Computed values

## tetragonal Cs2OsI2Cl4 [I4/mmm]
r²SCAN+rVV10 results
quadrupole coupling size (I): 967 MHz
highest NQR line (I): 284 MHz
field gradient Vzz (Cl): 17.3 ×10²¹ V/m²
quadrupole coupling size (Cl): 34.2 MHz
highest NQR line (Cl): 17.7 MHz

## tetragonal Na3PaF8 (sodium octafluoroprotactinate(V)) [I4/mmm]
HSE06 results
theoretical least direct gap: 6.66 eV